We ran HSE06 hybrid DFT on monoclinic BaCaFe<sub>4</sub>O<sub>7</sub> (Cc) and found that its calculated E<sub>g</sub> is 2.36 eV.
We ran r2SCAN meta-GGA on Mg2Ni2AuZn5 (P4/mbm) and found that its unscreened Drude plasma frequency ħω_p is 5.57 eV, its minimum unscreened plasma energy over polarizations is 5.18 eV, its lowest volume plasmon energy E<sub>p</sub> is 13.10 eV, its −ε<sub>1</sub>/ε<sub>2</sub> at 633 nm is 0.70, its α<sub>s</sub> (opaque sample) is 29 % and its visible light transmission (VLT) through a 10 nm film is 25 %.
We ran r²SCANh, Reuss's bound, as under hydrostatic pressure on huntite-type yttrium aluminium borate and found that its B<sub>0</sub> is 200 GPa.
We ran r2SCAN meta-GGA on monoclinic KCr(SeO<sub>4</sub>)<sub>2</sub> (C2/m) and found that its paramagnetic Curie temperature θ<sub>p</sub> is -28 K.
We ran r2SCAN meta-GGA on rhombohedral Sc<sub>4</sub>RhPdCu<sub>2</sub> (R-3m) and found that its imaginary part of the interband dielectric function at 0.5 eV is 70, its imaginary part of the interband dielectric function at 0.75 eV is 27, its imaginary part of the interband dielectric function at 1 eV is 14, its imaginary part of the interband dielectric function at 1.25 eV is 9.5, its imaginary part of the interband dielectric function at 1.5 eV is 7.6 and its imaginary part of the interband dielectric function at 2 eV is 6.0.
We ran r2SCAN meta-GGA on monoclinic Cu<sub>3</sub>O<sub>2</sub>(BO<sub>3</sub>) (P2<sub>1</sub>/c) and found that its bulk-to-shear modulus ratio is 1.81, its longitudinal sound velocity v<sub>L</sub> is 5.28 km s⁻¹, its transverse acoustic velocity is 2.98 km s⁻¹, its average elastic wave velocity v<sub>m</sub> is 3.31 km s⁻¹, its Debye characteristic temperature is 458 K and its glass limit of κ<sub>lat</sub> is 1.3 W m-1 K-1.
We ran r²SCAN+U on trigonal Tl<sub>3</sub>CdMn<sub>2</sub>F<sub>9</sub> (P-3m1) and found that its calculated E<sub>g</sub> is 2.96 eV.
We ran PET-OMAD-S (machine-learned potential) on triclinic NbWB<sub>2</sub> (P1) (P1 order with 60% unlike pairs) and found that its aggregate shear-wave velocity V<sub>S</sub> is 3.898 km s⁻¹ and its θ<sub>D</sub> from elastic constants is 583.7 K.
We ran PBEsol+DMFT at 600 K, paramagnetic on monoclinic Sr<sub>7</sub>Nb<sub>5</sub>O<sub>18</sub> (P2<sub>1</sub>/c) (double counting: following, bands: pbesol, kelvin: 600) and found that its DMFT spectral gap in the paramagnetic state is 0.0 eV, its m*/m<sub>DFT</sub> from DMFT is 1.31, its Sommerfeld coefficient γ per formula unit from DMFT is 21.8 mJ/(mol K²), its largest long-time local moment (z component, paramagnetic DMFT) is 0.31 μ_B and its largest equal-time local moment ⟨m_z²⟩^(1/2) from dynamical mean-field theory (DMFT) is 1.48 μ_B.
When CaS2C2O6F6 (R-3) (+2.4% biaxial strain in the (0001) plane) is calculated with G0W0+BSE, the binding energy of the lowest zero-momentum exciton is 2.903 eV, the optical gap (lowest bright exciton) is 8.142 eV and the refractive index at 589 nm including excitonic effects is 1.453.
When kesterite Cu<sub>2</sub>BeSnSe<sub>4</sub> is calculated with HSE06 hybrid DFT, the heat of formation is -0.54 eV/atom.
We ran r2SCAN meta-GGA on orthorhombic copper indium disulfide (Pna2<sub>1</sub>) and found that its magnitude of C<sub>Q</sub>(In) is 13.3 MHz and its position of the highest-frequency peak in the indium NQR spectrum is 2.14 MHz.
When monoclinic Cs<sub>2</sub>RbNbBr<sub>8</sub> (P2/m) is calculated with r²SCAN+rVV10, the n-type DOS effective mass is 6.4 m₀, the conduction-band effective DOS at 300 K is 4.1e+20 cm^-3, the gap to the next-higher conduction band is 0.01 eV, the effective mass of a hole (m*<sub>h</sub>) is 4.8 m₀, the valence-band density-of-states effective mass is 5.4 m₀ and the valence-band effective DOS at 300 K is 3.2e+20 cm^-3.
When Ce on Tb's site in Tb3WO6(BO3) (P63) (in the growth that favours it most) is calculated with r²SCAN with HSE06 band edges (remark: further charges may be stable), the formation energy for E<sub>F</sub> in the middle of the band gap is -0.53 eV.
When La3Si5 (Cmcm) is calculated with r2SCAN meta-GGA, the average volume per atom is 22.6 Å³ per atom.
We ran r2SCAN meta-GGA on orthorhombic Zr<sub>3</sub>GeC (Cmcm) and found that its Zr 4d projected DOS at the Fermi level (states/eV per Zr atom) is 0.68, its Ge 4s projected DOS at the Fermi level (states/eV per Ge atom) is 0.011, its Ge 4p projected DOS at the Fermi level (states/eV per Ge atom) is 0.18 and its C 2p projected DOS at the Fermi level (states/eV per C atom) is 0.083.
We ran HSE06 hybrid DFT on monoclinic potassium yttrium double tungstate (C2/c) and found that its calculated E<sub>g</sub> is 5.18 eV. In the lab, it shows a band gap of 4.3 eV (single crystal).
We ran r2SCAN meta-GGA on a (11-21)-oriented surface of trigonal Hf<sub>6</sub>C (P-31m) and found that its surface energy σ is 2.13 J m⁻².
We ran r2SCAN meta-GGA on tetragonal CrCuAu<sub>6</sub> (P4/mmm) and found that its Cr spin moment magnitude (with SOC) is 3.85 μ_B and its net μ<sub>spin</sub> (SOC) is 4.44 μB per formula unit.
We ran r²SCAN+rVV10 with HSE06 band edges on a La<sub>Hg</sub> center in orthorhombic MgHg<sub>2</sub>Se<sub>3</sub> (Imm2) and found that its trap level E<sub>t</sub> − E<sub>v</sub> (+1/0) is 0.96 eV and its trap depth E<sub>c</sub> − E<sub>t</sub> (+1/0) is 0.01 eV.
We ran r2SCAN meta-GGA on the (0001) surface of SrHgSn (P63mc) (ending in Hg over Sn and, on the other side, ending in Sr over Sn) and found that its averaged surface energy E<sub>surf</sub> is 0.71 J m⁻² and its isotropic part of the mean tensile surface stress is -0.3 N/m.
We ran r2SCAN meta-GGA on monoclinic Li<sub>3</sub>MnZr<sub>2</sub>Se<sub>6</sub> (C2/m) and found that its mean atoms-in-molecules (AIM) basin volume for Li is 3.9 Å3, its mean atoms-in-molecules (AIM) basin volume for Mn is 12.4 Å3, its mean atoms-in-molecules (AIM) basin volume for Zr is 13.8 Å3 and its mean atoms-in-molecules (AIM) basin volume for Se is 32.3 Å3.
We ran r2SCAN meta-GGA on orthorhombic Ti<sub>3</sub>Ni<sub>4</sub>Si<sub>4</sub> (Immm) and found that its imaginary part of the interband dielectric function at 3 eV is 14 and its imaginary part of the interband dielectric function at 5 eV is 9.2.
When V<sub>Ga</sub>–Al<sub>Ga</sub> in monoclinic gallium sesquioxide is calculated with HSE06 hybrid DFT (remark: the host may rearrange around Al_Ga–v_Ga(-2); Al_Ga–v_Ga can rearrange into a lower defect; the host may rearrange around v_Ga(-2); v_Ga can rearrange into a lower defect), the binding energy E<sub>b</sub> for E<sub>F</sub> at midgap (energy cost of separating the pair) is 0.06 eV.
When amorphous SiON (35.8 at.% Si, 49.4 at.% O and 14.8 at.% N) is calculated with r²SCAN+rVV10 (remark: a learned potential made the glass; the cells have voids), the mean Born effective charge of nitrogen is -1.99 e, the mean Born effective charge of oxygen is -1.70 e and the mean Born effective charge of silicon is 3.17 e.
We ran r²SCAN+rVV10 shifted to the HSE06 gap on triclinic Co(C<sub>4</sub>H<sub>6</sub>N<sub>8</sub>)(N<sub>3</sub>)<sub>2</sub> (P-1) and found that its index of refraction at 589 nm along a principal axis tilted 39° from b is 1.54, its n(589 nm) at 21° from c is 1.75 and its n (λ = 589 nm, E at 10° to a) is 2.19.
We ran r²SCAN+rVV10 on tetragonal Tl<sub>2</sub>GeIBr<sub>3</sub> (I4mm) and found that its Ge–Br nearest-neighbor distance is 2.68 angstrom, its Ge–I nearest-neighbor distance is 3.10 angstrom, its Tl–Br nearest-neighbor distance is 3.23 angstrom and its Tl–I nearest-neighbor distance is 3.30 angstrom.
We ran r2SCAN meta-GGA on orthorhombic ZrGaSn (Cmcm) and found that its average Bader charge of Zr is 1.33 e, its average Bader charge of Ga is -0.87 e and its average Bader charge of Sn is -0.46 e.
When CrMoP2 (P-6m2) (P-6m2 order with 19% unlike pairs) is calculated with HSEsol (remark: doubtful: it includes the strain energy of another functional's geometry), the configurational energy relative to the ordered P-6m2 structure containing 12% unlike pairs is -1.601 meV per atom.
When CaAgBi2 (P4/nmm) is calculated with r²SCAN+rVV10, the C<sub>abs</sub>/V of a small sphere in water (400–700 nm) is 23 μm²/μm³ and the C<sub>abs</sub>/V of a small sphere in water (700–1350 nm) is 4.0 μm²/μm³.
We ran r2SCAN meta-GGA on cubic Ag<sub>3</sub>Te (Pm-3m) and found that its real part of the relative permittivity at 633 nm is 16 and its imaginary dielectric function ε<sub>2</sub>(633 nm) is 17.
We ran r2SCAN meta-GGA on a (1 0 3)-oriented surface of tetragonal Y<sub>3</sub>Au<sub>2</sub>In (P4/mmm) (terminated by Y over YAu<sub>2</sub>In) and found that its displacement of surface yttrium atoms away from the middle of the slab is 0.08 angstrom.